Simulation summary

K2AlF6, thin (10-10)-oriented layer, approximately 10 Å thick, indexed in the unit cell of the ordered structure
functional: HSE12
mean density of states in a window of roughly ±0.2 eV centred on EF: 0.490 states/eV per atom

BaSr3Pd (space group I4mm, #107)
functional: r²SCAN+D3(BJ)-ATM
mean density of states in a window of roughly ±0.2 eV centred on EF: 0.657 states/eV per atom